HfRh5 in Cmmm; r²SCAN; unit cell volume (12 atoms): 175.6 Å³
Sr2AuGa in R3m; r²SCAN; unit cell volume (hexagonal axes): 426.7 Å³; number of atoms in the cell: 12; volume per atom: 35.56 Å³
AgAu4Al in P-6m2; PBEsol; unit cell volume (Z = 1): 101.2 Å³; volume per atom: 16.87 Å³
Sn4GeC3 in P-43m; r²SCAN; unit cell volume: 151.1 Å³; number of atoms in the cell: 8; volume per atom: 18.89 Å³